BiGa<sub>2</sub>S<sub>4</sub> (P4/nnc) by the study of doping limits (r2SCAN, against HSE06's band edges) => n-type doping limit below the conduction-band bottom 0.72 eV
Na<sub>2</sub>SnSe<sub>3</sub> (P2<sub>1</sub>/c) by the study of doping limits (r2SCAN+rVV10, against HSE06's band edges) => n-type doping limit below the conduction-band bottom 0.39 eV
ordered CdSnAs<sub>1.5</sub>P<sub>0.5</sub> (C2) by the study of doping limits (r2SCAN+rVV10, against HSE06's band edges) => n-type doping limit below the conduction-band bottom -0.65 eV, p-type doping limit above the valence-band top -0.03 eV, lower doping limit -0.65 eV
MgGa<sub>2</sub>SnN<sub>4</sub> (I-42m) by the study of doping limits (r2SCAN+rVV10, against HSE06's band edges) => n-type doping limit below the conduction-band bottom 0.24 eV, p-type doping limit above the valence-band top 1.51 eV